Calculated properties

Co5Hf (Cmmm) | r2SCAN | unit-cell volume (12 atoms): 146.6 Å³ | volume per atom: 12.22 Å³
Nb5Sr10O14N5 (C2/m) | r2SCAN | unit-cell volume: 1027 Å³ | number of formula units Z: 2
TaPt9In2 (P4/mmm) | r2SCAN | unit-cell volume (Z = 1): 191.9 Å³
Ni2YCaH6 (Fm-3m) | PBEsol | unit-cell volume: 338.4 Å³ | number of atoms in the cell: 40
Cr8NbTa3 (P-4m2) | r²SCAN-L | unit-cell volume: 163.8 Å³ | number of formula units Z: 1 | volume per atom: 13.65 Å³
Hf2CN (R-3m) | r2SCAN | unit-cell volume (hexagonal axes): 287.8 Å³ | number of formula units Z: 6 | volume per atom: 11.99 Å³
CrHfBa2O6 (P4/mmm) | SevenNet-l3i5 (machine-learned potential) | unit-cell volume: 138.9 Å³ | number of atoms in the cell: 10
Hf3SiC (Pm-3m) | PBEsol | unit-cell volume: 83.74 Å³ | number of formula units Z: 1
Pt5IrMn2 (Pbam) | r2SCAN | unit-cell volume: 236.3 Å³ | number of atoms in the cell: 16 | volume per atom: 14.77 Å³
Na4Li7Cu3SnTe9 (C2221) | HSEsol | unit-cell volume: 2334 Å³ | number of atoms in the cell: 96
HgCd2Te3 (C2221) | Stillinger-Weber (force field) | unit-cell volume: 813.3 Å³ | number of formula units Z: 4
Mo5Si3 (P63/mcm) | PET-OMat-S (machine-learned potential) | unit-cell volume: 233.5 Å³ | number of atoms in the cell: 16
WMoN2 (Imm2) | PBE | unit-cell volume: 82.10 Å³ | number of atoms in the cell: 8 | volume per atom: 10.26 Å³
Bi2GdO4Cl (P4/mmm) | PBEsol | unit-cell volume: 132.7 Å³ | number of formula units Z: 1 | volume per atom: 16.59 Å³
NbZrLa2Ge2 (Immm) | PBEsol | unit-cell volume: 280.8 Å³ | number of formula units Z: 2
ordered TiSi0.75Ge0.25 (Fmmm) | r2SCAN | unit-cell volume (32 atoms): 475.0 Å³